formula; symmetry; case; theory; remark; result
GaSiTe3; P-31m, trigonal; -; r²SCAN+SOC; -; "VB spin splitting 0.00 meV; spin-splitting parameter α of the valence band 0.00 eV Å; conduction band spin-splitting energy 0.00 meV; spin-splitting strength α in the conduction band 0.00 eV Å"
Fm-3m Ag(100) on P21/m ZrSe3(001); -; -; r²SCAN+rVV10; this method failed a lab check: work of separation; W_sep 1.01 J/m2
SnSb6Te10; R-3m, rhombohedral; -; HSE06; -; computed band gap Eg 0.40 eV
Li2CaMoF8; I-4; -; r²SCAN+U; -; "mh* (ab plane) 5.3 m_0; hole eff. mass (c direction) 30 m_0"
francium plutonium selenide Fr2PuSe3; C2/m, monoclinic; -; r²SCAN+rVV10; -; "energy above the convex hull 51 meV atom⁻¹; crystal density 6.86 g/cm^3; formation enthalpy with spin-orbit coupling -1.497 eV/atom"
Mn4P6ON12; I-43m, cubic; -; r2SCAN; -; "average on-site force constant of Mn 134 N/m; average on-site force constant of P 777 N/m; average on-site force constant of O 139 N/m; average on-site force constant of N 449 N/m"
CeBePuN3; P21/m; -; r2SCAN; -; "plasma energy ħω_p 1.09 eV; rms electron group velocity at EF 0.86 ×10⁵ m/s; product of resistivity and mean free path 40.9 ×10⁻¹⁶ Ω m²; ωp,min 0.63 eV; largest principal plasma frequency 1.62 eV; figure of merit ρλ along the optimal transport axis 18.9 ×10⁻¹⁶ Ω m²"
B2NP; P-4m2, tetragonal; -; r2SCAN; -; hole effective mass (harmonic mean over directions) 0.276 m_0
Sc3Ag2Zn7; R-3m; -; r2SCAN; -; "C_abs/V of a small sphere in water (400–700 nm) 24 μm²/μm³; C_abs/V of a small sphere in water (700–1350 nm) 5.0 μm²/μm³"
calcium selenogallate (CaGa2Se4); I422, tetragonal; Mg dopant on a Ga site (MgGa); r²SCAN+rVV10 with HSE06 band edges; further charges may be stable; "unpaired-spin count for q = 0 1; unpaired-spin count for q = -1 0.00"
NbPd2Pt3; P21/m; -; r2SCAN; -; "bare intraband plasma frequency ħω_p 3.96 eV; minimum unscreened ħω_p over polarizations 3.61 eV; solar absorptance αs (opaque) 35 %; visible transmittance T_vis at a film thickness of 10 nm 11 %; hyperbolic bandwidth 0.00 eV; average interband ε₂ between 800 and 2500 nm 51"
Fm-3m MnO(100) on Fd-3m Si(100); -; -; r²SCAN+rVV10 with HSE06 band edges; -; "VBO (MnO relative to Si) -1.13 eV; CBO (MnO relative to Si) 0.768 eV"
Cs3AcPu2Te6; C2/m; -; r²SCAN+rVV10; -; "computed Eg^dir 0.96 eV; computed energy gap including spin-orbit interaction 0.78 eV"
calcium gold germanide Ca3AuGe3; C2/m, monoclinic; -; r2SCAN; metallic, and in good metals electrons carry most of the heat; "Pugh ratio (K/G) 1.37; speed of longitudinal sound waves 4.48 km/s; shear-wave speed cs 2.72 km/s; average acoustic velocity 3.01 km/s; θD 314 K; glass limit of κ_lat 0.68 W/m-K"
Cu6NiGeS8; F-43m; -; r2SCAN; -; density of electronic states at εF 0.70 per eV per atom
lanthanum zinc silicide LaZn4Si3; P4/mmm, tetragonal; -; r2SCAN; -; "principal component of the electric field gradient at the lanthanum site 3.06 ×10²¹ V/m²; ηQ(La) 0.00; La quadrupolar coupling constant CQ (absolute value) 15.2 MHz; highest NQR transition frequency for La 3.26 MHz; principal component of the electric field gradient at the zinc site -2.61 ×10²¹ V/m²; ηQ(Zn) 0.01"
VB2O4; C2/c, monoclinic; temperature: 300, mass of: V, mass: 300.0; Boltzmann equation in r²SCAN+U, with V's mass set to 300; without scattering by spins; "orientation-averaged phonon thermal conductivity at room temperature from the Boltzmann transport equation using r²SCAN+U and a modified mass for one element 39.30 W/m-K; κL along the highest-κL direction with one element's mass modified (BTE, r²SCAN+U, 300 K) 46.95 W/m-K; lattice thermal conductivity along the least conductive direction at room temperature (BTE, r2SCAN+U, atomic mass of one element modified) 33.41 W/m-K; ratio of κph in the most conductive direction to that in the least conductive at room temperature with one element assigned a different mass (BTE, r2SCAN with Hubbard U) 1.41; average κL without isotope scattering at room temperature (r2SCAN+U BTE, one element's mass changed) 39.76 W/m-K; a-axis lattice thermal conductivity at room temperature (BTE, r2SCAN+U, atomic mass of one element modified) 35.95 W/m-K"
MgTiAs2O6; P3m1, trigonal; temperature: 300; Boltzmann equation in PET-MAD, on a structure that the potential relaxed and DFT didn't; -; "κC/(κP + κC) at room temperature (phonon BTE, ML potential) 12.00 %; proportion of heat-carrying phonon scattering due to 4-phonon interactions at room temperature (Peierls-Boltzmann equation, machine-learning force field) 8.0 %; phonon mean free path at 50% cumulative lattice thermal conductivity at room temperature (BTE, machine-learning potential) 20.1 nm; κL along a at room temperature (MLIP, BTE) 4.80 W/m-K; lattice contribution to the thermal conductivity along b at room temperature (Boltzmann transport, ML interatomic potential) 4.80 W/m-K; lattice thermal conductivity along the c axis at room temperature (BTE, MLIP) 4.37 W/m-K"
vanadium dioxyfluoride (VO2F); P1, triclinic; -; r2SCAN; -; computed Eg^dir 1.92 eV
Co5Ir3 intermetallic; C2/c, monoclinic; -; r2SCAN; -; "elastic constant C11 419 GPa; elastic constant C12 161 GPa; elastic constant C13 188 GPa; elastic constant C22 411 GPa; elastic constant C23 195 GPa; elastic constant C33 397 GPa"
copper(I) tetrabromoaluminate (CuAlBr4); I-4, tetragonal; -; r2SCAN; -; "average electronic part of the relative permittivity 3.306; isotropically averaged refractive index n(λ → ∞) 1.818; linear birefringence (e-ray index minus o-ray index) 0.044"
Zr4CSb2P; P-3m1, trigonal; -; r2SCAN; -; "C_abs/V of a small sphere in water (400–700 nm) 14 μm²/μm³; C_abs/V of a small sphere in water (700–1350 nm) 5.4 μm²/μm³"
SrCu3Hf4O12; Im-3; -; r2SCAN; -; net magnetization 0.00 μB per atom
barium strontium bismuth oxide BaSr3Bi2O; I4mm, tetragonal; -; r2SCAN; -; "ordinary refractive index 2.914; refractive index nc (E ∥ c) 2.783"